We ran PET-OMAD-S (machine-learned potential) on Li₃AuS₂ [Ibam, orthorhombic] and found that its volume of the unit cell (24 atoms) is 398.9 Å³.
When Sc₆FeAg₂ [Amm2, orthorhombic] is calculated with r2SCAN-L, the volume of the unit cell (18 atoms) is 375.7 Å³.
When Mo2SeTe3 [Pm] is calculated with r2SCAN+D3(BJ), the volume of the unit cell is 149.5 Å³ and the number of atoms in the cell is 6.
We ran PBE+D3(BJ) on AlInGa₄As₆ [C222, orthorhombic] and found that its volume of the unit cell (24 atoms) is 573.7 Å³.
When AlMoReO₈ [Cm, monoclinic] is calculated with r²SCAN, the volume of the unit cell is 310.0 Å³, the number of formula units Z is 2 and the volume per atom is 14.09 Å³.
When Na₃MnSc₂S₆ [C2/m, monoclinic] is calculated with r²SCAN, the volume of the unit cell is 469.9 Å³, the number of atoms in the cell is 24 and the volume per atom is 19.58 Å³.
We ran r2SCAN+rVV10 on TlSb₃F₁₈ [P3̄, trigonal] and found that its volume of the unit cell is 634.0 Å³ and its number of formula units Z is 2.
We ran PBEsol on LuPtSi [I4₁md, tetragonal] and found that its volume of the unit cell (Z = 4) is 226.6 Å³ and its volume per atom is 18.89 Å³.
When diamond-cubic Ge [Fd-3m] is calculated with GFN1-xTB (tight binding), the volume of the unit cell is 195.0 Å³, the number of atoms in the cell is 8 and the volume per atom is 24.38 Å³.
When Y₃Hf(PO₄)₄ [P1, triclinic] is calculated with r²SCAN, the volume of the unit cell (24 atoms) is 267.1 Å³.
When LiAl(SeO4)2 [C2/m] is calculated with r²SCAN, the volume of the unit cell is 277.4 Å³, the number of formula units Z is 2 and the volume per atom is 11.56 Å³.
When MoCu₂B₄ [Immm, orthorhombic] is calculated with PBEsol, the volume of the unit cell (14 atoms) is 123.0 Å³.